DFT results

Mg4CdZnS6 (P2/m) was studied in HSE06, where its minimum distance from Mg to its nearest neighbors equals 2.574 Å and its first-shell Mg bond distance (max.) equals 2.637 Å.